Calculated properties

| Formula | Symmetry | Theory | Remark | Result |
|---|---|---|---|---|
| ZrTi2Si3O12 | P1, no. 1 | MACE-MPA-0 (machine-learned potential) | - | unit cell volume (18 atoms) 301.6 Å³ |
| Ca3AlO | Pm-3m, no. 221 | r2SCAN+rVV10 | - | volume of the conventional unit cell 111.8 Å³; number of atoms in the cell 5; volume per atom 22.36 Å³ |
| Zr3NiSi4 | Pm, no. 6 | MACE-MPA-0 (machine-learned potential) | - | volume of the unit cell 131.5 Å³; number of atoms in the cell 8; volume per atom 16.44 Å³ |
| ZnHg3SSeTe2 | Cm, no. 8 | HSE06 | - | unit cell volume 474.5 Å³; number of atoms in the cell 16 |
| In2Al3P2As3 | R3m, no. 160 | PBEsol | - | cell volume V (hexagonal axes) 715.1 Å³; number of atoms in the cell 30; volume per atom 23.84 Å³ |
| TaWN2 | Pnma | r2SCAN | - | conventional cell volume 167.5 Å³; number of formula units Z 4 |
| CaPt3B | P4mm, no. 99 | r2SCAN | - | cell volume (Z = 1) 78.55 Å³; volume per atom 15.71 Å³ |
| lithium oxide (Li2O) | Pn-3m, no. 224 | revPBE | - | cell volume V (Z = 2) 76.00 Å³ |
| HgBe2S2Te | P3m1, no. 156 | r2SCAN | - | unit-cell volume 247.2 Å³; number of formula units Z 2 |
| MgInAlO4 | Imma, no. 74 | PBEsol | - | unit cell volume 312.9 Å³; number of atoms in the cell 28 |
| La3Mn2NbO9 | P-3m1, no. 164 | r2SCAN+U | - | volume of the unit cell 201.8 Å³; number of formula units Z 1 |
| Sc4IrZn3 | P4/mmm, no. 123 | PET-OMat-S (machine-learned potential) | - | unit cell volume (8 atoms) 145.6 Å³ |
| HgZnO2 | I-42d | LDA | doubtful: it relaxed to a cell whose proportions differ from the given one's by over 8% | unit cell volume 217.8 Å³; number of atoms in the cell 16 |
| Cs2BaSrTe2F2 | P4mm, no. 99 | r2SCAN | - | volume of the conventional unit cell 265.7 Å³; number of atoms in the cell 8 |
| Zr2N | P4_2/mnm, no. 136 | PBEsol | - | cell volume (6 atoms) 94.32 Å³; volume per atom 15.72 Å³ |
| K2Na2TeO5 | C2 | r2SCAN+rVV10 | - | unit cell volume 314.4 Å³; number of atoms in the cell 20 |